First-principles data

SrPd2S4 (P21/m) by r²SCAN (remark: without LO-TO splitting) => highest phonon wavenumber at q = 0 (without LO–TO splitting) 467 cm^-1
Ca₂ScRuO₆ (C2/m) by MACE-MPA-0 (machine-learned potential) (remark: without LO-TO splitting) => highest phonon wavenumber at q = 0 (without LO–TO splitting) 725 cm^-1
SnSeTe (P-3m1) by LDA (remark: without LO-TO splitting) => highest phonon wavenumber at q = 0 (without LO–TO splitting) 185 cm^-1
Sn3SeS5 (P3m1), -0.75% biaxial strain in the (0001) plane by r2SCAN+D3(BJ) (remark: without LO-TO splitting) => highest phonon wavenumber at q = 0 (without LO–TO splitting) 362 cm^-1
TaRh (P4/mmm) by PBEsol (remark: without LO-TO splitting) => highest phonon wavenumber at q = 0 (without LO–TO splitting) 200 cm^-1
NaAgPo (P4/nmm) by PET-MAD-S 1.6 (machine-learned potential) (remark: without LO-TO splitting) => highest phonon wavenumber at q = 0 (without LO–TO splitting) 132 cm^-1
Cs2VOF5 (I4mm) by r²SCAN (remark: without LO-TO splitting) => highest phonon wavenumber at q = 0 (without LO–TO splitting) 963 cm^-1
Pb2Sn2SeTe3 (R3m), +1% biaxial strain in the (0001) plane, other dimensions held by r²SCAN (remark: without LO-TO splitting) => highest phonon wavenumber at q = 0 (without LO–TO splitting) 136 cm^-1
CsCdYF₆ (P312), at the lattice parameters of RbCdYF₆ by PET-MAD-S 1.6 (machine-learned potential) (remark: without LO-TO splitting) => highest phonon wavenumber at q = 0 (without LO–TO splitting) 466 cm^-1
SrSc₂(SeO₃)₄ (P-1) by r²SCAN (remark: without LO-TO splitting) => highest phonon wavenumber at q = 0 (without LO–TO splitting) 877 cm^-1
Co₂MnAl (Fm-3m) by r²SCAN (remark: without LO-TO splitting) => highest phonon wavenumber at q = 0 (without LO–TO splitting) 357 cm^-1
Mn3HgTe4 (R3m) by MACE-MPA-0 (machine-learned potential) (remark: not the ground state; without LO-TO splitting) => highest phonon wavenumber at q = 0 (without LO–TO splitting) 174 cm^-1